Task: estimate the DFT-HSE06 result for SnTe (tin monotelluride) [P6₃/mmc] (starting prototype: NiAs).
Answer: calculated energy gap 0.0 eV
In experiments on SnTe (rock-salt, Fm-3m), the band gap is 0.3 eV (0 K, direct).

Task: estimate the r2SCAN+rVV10 result for AgCl₃Fr [Pm-3m].
Answer: DOS at the Fermi level (SOC included) 0.26 per eV per atom

Q: What does DFT-r2SCAN give for Ga₆Mg₂Y [P6/mmm]?
A: The G is 23.1 GPa, the Young modulus is 61.7 GPa, the Poisson ratio (ν) is 0.34, the density is 5.42 g/cc, the modulus of hydrostatic compression is 56.9 GPa and the elastic anisotropy (universal index) is 2.6.

Task: estimate the r2SCAN+rVV10 result for LaSbSrTe [R3m].
Answer: B0 44 GPa

Q: What does DFT-r2SCAN give for As₂Ni₈Si [C2/m]?
A: The elastic stiffness constant C46 is 9.7 GPa.

Q: What does DFT-r2SCAN give for ZnGaAlSe4 [I-4]?
A: The upper limit of the phonon spectrum is 395 cm^-1, the ωLO,max at Γ is 395 cm^-1, the average phonon frequency ⟨ω⟩ is 177 cm^-1, the θD (from mean phonon frequency) is 340 K, the width of the largest phonon bandgap is 76 cm^-1 and the phonon zero-point energy EZP is 33.0 meV per atom.

Q: What does TM give for NbMo2Se4Te2 [P3m1] (remark: doubtful: it includes the strain energy of another functional's geometry)?
A: The formation energy per atom is -0.6 eV per atom.

Task: estimate the DFT-r2SCAN result for cubic dimagnesium germanide.
Answer: specific heat capacity at room temperature 0.581 J/(g K)

Task: estimate the DFT-r2SCAN result for Al₇Mn₃Sc₃Si₅ [P6₃/mmc].
Answer: electronic DOS at the Fermi energy 0.14 per eV per atom

Task: estimate the DFT-r2SCAN result for Pd₂PtRhV₂ [Pmc2₁].
Answer: Bader volume averaged over V sites 9.8 Å3, Bader volume averaged over Rh sites 15.6 Å3, Bader volume averaged over Pd sites 16.2 Å3 and Bader volume averaged over Pt sites 18.3 Å3

Q: What does DFT-r2SCAN give for BiGeO₅Y [Pbca]?
A: The effective mass of electrons is 0.58 mₑ.

Q: What does DFT-r2SCAN give for As₂Cr₂Sr (101) [I4/mmm] (terminated by half a layer of Sr over Cr)?
A: The WF is 3.1 eV.

Task: estimate the DFT-r2SCAN result for MAX-phase CGaV₂ (T = 300 K).
Answer: median mean free path of heat-carrying phonons 29 nm, median group velocity of heat-carrying phonons 3.1 km s⁻¹ and median phonon scattering time for heat-carrying modes 9.8 ps

Task: estimate the DFT-r2SCAN result for RuCuZn4 [C2/m].
Answer: elastic stiffness constant C44 81.5 GPa, elastic stiffness constant C55 83.7 GPa, elastic stiffness constant C66 50.3 GPa, elastic stiffness constant C15 6.6 GPa, elastic stiffness constant C25 42.4 GPa and elastic stiffness constant C35 -38.1 GPa

Task: estimate the r2SCAN+rVV10 result for ordered GeSe₀.₇₅S₀.₂₅ [P-1].
Answer: energy above the convex hull 31 meV per atom, E_coh 3.65 eV per atom and density 5.04 g/cc

Q: What does DFT-r2SCAN give for CoMg₃Y [P2₁/m]?
A: The Bader volume averaged over Y sites is 18.7 Å3, the Bader volume averaged over Mg sites is 15.2 Å3 and the Bader volume averaged over Co sites is 42.9 Å3.